Q: What does r²SCAN+U give for Sr2Ti2AsF5 [R-3m]?
A: The calculated smallest valence-to-conduction band separation at the same k-point is 1.01 eV.

Q: What does MACE-MPA-0 (machine-learned potential) give for Cu2MgO4Ti [I-4]?
A: The single-crystal elastic constant C44 is 42.36 GPa, the ν (Hill average) is 0.379, the longitudinal acoustic velocity (polycrystalline average) is 5.779 km/s, the speed of sound (shear waves, polycrystal) is 2.548 km/s and the Θ_D (elastic) is 368.5 K.

Task: estimate the DFT (r2SCAN) result for the (101) surface of D022 NbPd3 [I4/mmm] (ending in half a plane of Pd over Pd and Nb).
Answer: mean in-plane tensile surface stress 2.6 N/m

Task: estimate the DFT (LDA) result for AgIrMo5Ti [Pmm2].
Answer: D(E) averaged from about 0.4 eV below to about 0.4 eV above E_F 1.010 states/eV per atom